Calculated properties

compound & space group & theory & remark & result \\
\hline
PbSeO3 & P21/m & optB88-vdW & - & unit cell volume 165.3 Å³; number of formula units Z 2 \\
BaGaSnH & P3m1 & r2SCAN & - & unit cell volume (Z = 1) 97.08 Å³; volume per atom 24.27 Å³ \\
GaAlNBi & Pmn21 & rev-vdW-DF2 & - & unit cell volume 159.5 Å³; number of atoms in the cell 8; volume per atom 19.94 Å³ \\
Ga3Nb2Hf3 & P63/mcm & r2SCAN & - & unit cell volume 293.3 Å³; number of atoms in the cell 16; volume per atom 18.33 Å³ \\
C18H10F4 & P-1 & r²SCAN+rVV10 & - & unit cell volume 310.4 Å³; number of atoms in the cell 32 \\
Sn2Ba2S3O3 & Fmmm & PBEsol & - & unit cell volume (Z = 4) 774.9 Å³ \\
Ag8SiGe3S12 & P1 & PBEsol & - & unit cell volume 504.7 Å³; number of formula units Z 1 \\
hexagonal ReB2 & P63/mmc & PBEsol & - & unit cell volume (Z = 2) 54.19 Å³; volume per atom 9.031 Å³ \\
In2Zn2O5 & R3m & HSE06 & - & unit cell volume (hexagonal axes, 27 atoms) 348.6 Å³ \\
MnCrTa & Imma & PET-OMat-S (machine-learned potential) & - & unit cell volume 162.1 Å³; number of atoms in the cell 12; volume per atom 13.51 Å³ \\
ThAg2P2 & P-3m1 & r2SCAN & - & unit cell volume (5 atoms) 105.3 Å³; volume per atom 21.07 Å³ \\
NiTa & R-3m & r2SCAN & - & unit cell volume (hexagonal axes) 1088 Å³; number of atoms in the cell 78 \\
Ag2CuNiIn8 & P422 & PBEsol & - & unit cell volume (Z = 1) 241.5 Å³ \\
C4H6N2O4S & P-1 & r²SCAN+rVV10 & - & unit cell volume 618.1 Å³; number of atoms in the cell 68; volume per atom 9.090 Å³ \\
Mg2SSe & I-42d & PET-OMat-S (machine-learned potential) & - & unit cell volume (16 atoms) 399.3 Å³; volume per atom 24.96 Å³ \\
RuMnAs & P-62m & r2SCAN & - & unit cell volume 132.8 Å³; number of atoms in the cell 9 \\
GaSi5 & Imm2 & r2SCAN & - & unit cell volume 248.4 Å³; number of atoms in the cell 12 \\
In3AsS2 & Immm & r2SCAN & - & unit cell volume (12 atoms) 269.6 Å³ \\
CaK2H4 & I4/mmm & r²SCAN+rVV10 & - & unit cell volume 269.4 Å³; number of formula units Z 2 \\
K2Zn(CN)4 & Fd-3m & PBEsol & - & unit cell volume (88 atoms) 1937 Å³ \\
Zr2CaBaO6 & Pm & MACE-MPA-0 (machine-learned potential) & doubtful & unit cell volume 151.7 Å³; number of formula units Z 1 \\
AcFeTh2O6 & R-3m & r²SCAN+U & - & unit cell volume (hexagonal axes, 60 atoms) 996.0 Å³ \\
NiCo2RuSi8 & C2/m & PET-OMat-S (machine-learned potential) & - & unit cell volume (Z = 2) 326.3 Å³ \\
InGa5P2As4 & Pm & r2SCAN & - & unit cell volume (Z = 1) 273.3 Å³ \\
MgSbS2Cl & C2/m & HSE06 & - & unit cell volume 461.8 Å³; number of atoms in the cell 20 \\
double perovskite WCdBa2O6 & - & SevenNet-l3i5 (machine-learned potential) & - & unit cell volume (Z = 4) 613.8 Å³ \\
MgBa2As2 & Cmc21 & HSE06 & - & unit cell volume (20 atoms) 653.1 Å³; volume per atom 32.66 Å³ \\
Ba5Ir6B6 & I4/mmm & r²SCAN+rVV10 & - & unit cell volume 762.6 Å³; number of atoms in the cell 34; volume per atom 22.43 Å³ \\
HfO2 & Pmn21 & r2SCAN & - & unit cell volume (6 atoms) 66.54 Å³; volume per atom 11.09 Å³ \\
BiInAg4 & F-43m & r2SCAN & - & unit cell volume (Z = 4) 501.9 Å³; volume per atom 20.91 Å³ \\
AgKS & Cmcm & PBE & - & unit cell volume (Z = 4) 339.8 Å³; volume per atom 28.32 Å³ \\
Ti3Zr3Te4 & Amm2 & r²SCAN+D3(BJ)-ATM & - & unit cell volume 477.8 Å³; number of formula units Z 2; volume per atom 23.89 Å³ \\